Simulation summary

We ran r2SCAN on Mg2AsP3 (C2) and found that its unit cell volume (12 atoms) is 266.2 Å³. We ran r2SCANh on Li3NbS4 (I-42m) and found that its conventional cell volume is 346.9 Å³ and its number of formula units Z is 2. When MoSnS3Se (C2/m) is calculated with r2SCAN, the conventional cell volume is 554.8 Å³ and the number of atoms in the cell is 24. We ran r2SCAN on Li2ZnS2 (Fdd2) and found that its unit cell volume is 702.4 Å³, its number of formula units Z is 8 and its volume per atom is 17.56 Å³. We ran PBEsol on CdPbHg4Se2Te4 (C2) and found that its cell volume is 705.5 Å³ and its number of atoms in the cell is 24. We ran r2SCAN+U on BiMnIrO6 (P42nm) and found that its unit cell volume is 213.3 Å³, its number of formula units Z is 2 and its volume per atom is 11.85 Å³. We ran BLYP on RuCu2Al3 (P-3m1) and found that its unit cell volume is 83.65 Å³ and its number of atoms in the cell is 6. When VCo2Sn (Fm-3m) is calculated with PBEsol, the unit cell volume (Z = 4) is 209.2 Å³. When SrZnTeO5 (C2/c) is calculated with SevenNet-0 (machine-learned potential), the cell volume V is 454.6 Å³, the number of atoms in the cell is 32 and the volume per atom is 14.21 Å³. When La5YIn6 (Immm) is calculated with r2SCAN, the cell volume V (24 atoms) is 723.4 Å³. When MgY8S4 (I4/m) is calculated with PBEsol, the volume of the unit cell (26 atoms) is 647.6 Å³. We ran Stillinger-Weber (force field) on Cd2ZnTe3 (Cmc21) and found that its cell volume V (24 atoms) is 768.0 Å³. We ran r2SCAN on Mn3GaN (manganese gallium nitride) (Pm-3m) and found that its unit cell volume (Z = 1) is 63.25 Å³. We ran r2SCAN on YAl2 (yttrium dialuminide) (P63/mmc) and found that its conventional cell volume (12 atoms) is 242.7 Å³. We ran r2SCAN on Sm2PtGe2 (C2/m) and found that its volume of the unit cell is 438.0 Å³ and its number of atoms in the cell is 20. We ran PBE+U on GdFeCo3C (P6/mmm) and found that its cell volume (Z = 2) is 148.2 Å³ and its volume per atom is 12.35 Å³. We ran PET-MAD-S 1.6 (machine-learned potential) on In4NP2As (Pm) and found that its cell volume V (Z = 1) is 186.9 Å³. When Tl3InO6 (R3) is calculated with HSE06, the cell volume (hexagonal axes, 30 atoms) is 413.1 Å³ and the volume per atom is 13.77 Å³. When Pt4AgTi4Cu (Pmm2) is calculated with HSE06, the conventional cell volume (Z = 1) is 152.1 Å³ and the volume per atom is 15.21 Å³. When MgZn2Se3 (I-4m2) is calculated with HSE06, the unit cell volume (12 atoms) is 290.5 Å³. When Zn3InScO6 (R3m) is calculated with MACE-MPA-0+D3(BJ) (machine-learned potential), the unit cell volume (hexagonal axes, Z = 3) is 420.2 Å³. When Mn2F5 (C2/m) is calculated with PBE+U, the volume of the conventional unit cell (Z = 4) is 440.4 Å³. When Sr4Te2BrCl3 (Cm) is calculated with optB88-vdW, the volume of the conventional unit cell (20 atoms) is 658.4 Å³ and the volume per atom is 32.92 Å³. When HfNi2Cu3 (P6/mmm) is calculated with MACE-MPA-0 (machine-learned potential), the conventional cell volume (6 atoms) is 79.73 Å³ and the volume per atom is 13.29 Å³.